According to PET-OMat-S (machine-learned potential), the (10-10) surface of Hf3Co2Au3 in P-62m (6.0 Å film) has a surface energy γ of 2.1 J/m².
According to r2SCAN meta-GGA, the (001) surface of YMn4Al8 in I4/mmm has a surface energy γ of 1.7 J/m².
According to DFT (PBEsol), the (100) surface plane of Pd$_2$NiF$_8$ (palladium nickel fluoride) in No. 12 (d$_{slab}$ = 8.9 Å) (remark: not the ground state; doubtful) has a surface energy γ of 0.8 J/m².
According to r2SCAN meta-GGA, the (010) surface plane of Co$_4$Ir$_5$ intermetallic in No. 71 (terminated by Ir (out of Co$_2$Ir) over 2 Co (out of Co$_2$Ir), 3 Ir, Co$_2$Ir, Co$_2$Ir and 3 Ir) has a surface energy γ of 2.5 J/m².
According to r2SCAN meta-GGA, the (110) surface of Sr2IrN2 in I4/mmm (ending in Sr2IrN2 over Sr2IrN2) has a surface energy γ of 0.6 J/m².
According to r2SCAN meta-GGA, the (10-11) surface of delafossite CuRhO2 in R-3m (ending in half a plane of Cu over O) has a surface energy γ of 1.7 J/m².
At the r2SCAN meta-GGA level, the (130) surface plane of C$_3$Ca$_3$Cl$_2$ in No. 63 shows a surface energy γ of 0.6 J/m².
According to r2SCAN meta-GGA, the (010) surface of Sr2GeS4 in Ama2 has a surface energy γ of 0.5 J/m².
At the r2SCAN meta-GGA level, the (103) surface plane of ScTi$_2$N$_2$ (scandium titanium nitride) in No. 71 shows a surface energy γ of 1.6 J/m².
At the r2SCAN+rVV10 level, the (310) surface plane of Ag$_4$In$_2$Mg$_{13}$PbTe$_{20}$ in No. 82 (remark: may be polar) shows a surface energy γ of 0.5 J/m².
According to DFT-LDA, the (11$\bar{2}$0) surface plane of BaMgAuAg intermetallic in No. 160 (d$_{slab}$ = 4.7 Å) (remark: doubtful: it includes the strain energy of another functional's geometry) has a surface energy γ of 0.9 J/m².
At the r2SCAN+rVV10 level, the (10$\bar{1}$) surface plane of Bi$_3$ScSe$_6$ (bismuth scandium selenide) in No. 11 (terminated by Bi (out of BiSe) over Se (out of BiSe) and Se) shows a surface energy γ of 0.3 J/m².
According to r2SCAN meta-GGA, the (0001) surface plane of NiAs-type CoSe (terminated by a half-occupied layer of Se over Co) has a surface energy γ of 0.8 J/m².
According to r2SCAN+U, the (110) surface plane of Ti$_2$VO$_6$ (titanium vanadium oxide) in No. 136 (terminated by 3 O over Ti$_4$V$_2$O$_6$) has a surface energy γ of 0.7 J/m².
At the r2SCAN meta-GGA level, the (0001) surface plane of Ba$_6$Ga$_5$N (barium gallium nitride) in No. 167 (terminated by a half-occupied layer of N over Ga) shows a surface energy γ of 0.7 J/m².
At the r2SCAN meta-GGA level, the (100) surface plane of Ti$_3$Si$_2$ (titanium silicide) in No. 127 shows a surface energy γ of 2.4 J/m².
According to r2SCAN+SOC, the (100) surface plane of Se$_5$SiY$_5$ in No. 12 (d$_{slab}$ = 18.2 Å) (remark: doubtful: it includes the strain energy of another functional's geometry) has a surface energy γ of 1.3 J/m².
At the SevenNet-0 (machine-learned potential) level, the (010) surface of AgZnGaSe3 in Cm (8.0 Å film) shows a surface energy γ of 0.2 J/m².
According to r2SCAN meta-GGA, the (103) surface plane of BaMn$_2$Ge$_2$ (barium manganese germanide) in No. 139 has a surface energy γ of 0.8 J/m².
According to DFT (PBEsol), the (100) surface of Sr2Cu2ZnO2Se2 in I4/mmm (8.1 Å film) has a surface energy γ of 0.8 J/m².
According to r2SCAN+rVV10, the (102) surface of Al2SbAs in I-42d has a surface energy γ of 0.8 J/m².
According to r2SCAN meta-GGA, the (012) surface plane of ordered OsGe$_{0.5}$Si$_{0.5}$ in No. 4 (remark: may be polar) has a surface energy γ of 2.2 J/m².
According to r2SCAN+rVV10, a Cu2AgAsS4(1 0 3) slab in I-42m has a surface energy γ of 0.6 J/m².
At the r2SCAN meta-GGA level, the (111) surface plane of MgIn$_2$SnN$_4$ (magnesium indium tin nitride) in No. 121 (remark: may be polar) shows a surface energy γ of 2.0 J/m².
According to r2SCAN meta-GGA, the (201) surface plane of Mn$_3$Au$_{11}$ intermetallic in No. 12 has a surface energy γ of 1.2 J/m².
At the DFT (PBEsol) level, the (100) surface plane of MnAl$_3$ intermetallic in No. 136 (d$_{slab}$ = 9.3 Å) shows a surface energy γ of 1.9 J/m².
At the r2SCAN meta-GGA level, the (001) surface of Na2LiBe2F7 in P-421m shows a surface energy γ of 0.5 J/m².
According to DFT (PBEsol), the (110) surface plane of AsCuO$_4$ in No. 109 (d$_{slab}$ = 9.0 Å) has a surface energy γ of 0.5 J/m².
At the r2SCAN meta-GGA level, the (10$\bar{1}$) surface plane of ordered Sc$_2$Te$_{0.5}$Se$_{0.5}$ in No. 11 (terminated by Te over Sc) shows a surface energy γ of 0.7 J/m².
According to DFT (PBEsol), the (11-20) surface of RbNaPb2As2 in P3m1 (6.4 Å film) has a surface energy γ of 0.4 J/m².
At the r2SCAN meta-GGA level, the (110) surface of CoIr14Ga16 in Fm-3m (no spin) shows a surface energy γ of 1.3 J/m².
At the r2SCAN meta-GGA level, the (310) surface plane of BHf$_5$N$_4$ in No. 87 shows a surface energy γ of 1.7 J/m².